Simulation summary

At the r2SCAN meta-GGA level, monoclinic Mn4LaGe6 [Cm] shows a calculated band gap of 0.0 eV.

According to DFT (PBEsol), tetragonal SnTa2(110) [I4/mmm] (10.0 Å film) has a calculated band gap of 0.0 eV.

According to HSE06 hybrid DFT, marcasite ruthenium diphosphide has a calculated band gap of 1.1 eV. In the lab, it shows an optical gap of 1.0 eV (298 K, approximate, sintered sample, diffuse reflectance).

At the DD-r2SCANH with spin-orbit coupling level, Cu2ZnSiSe2S2 [Pc] shows a calculated band gap of 2.7 eV.

According to HSE06 hybrid DFT, monoclinic TeSO4 [C2/c] has a calculated band gap of 3.7 eV.

According to r2SCANh, monoclinic W2NdPrN6 [P21/m] (remark: 4f levels left out) has a calculated band gap of 2.8 eV.

At the HSE12 level, 4Hb-TaS2 [P63/mmc] (+3% uniaxial strain along [1-100]) shows a calculated band gap of 0.0 eV.

According to B3LYP, K3Ta2AsS11 [Cc] (on the r2SCAN structure) (remark: it relaxed far from the starting structure) has a calculated band gap of 3.2 eV. Experimentally, it has an optical gap of 2.21 eV (powder, electronic absorption spectroscopy).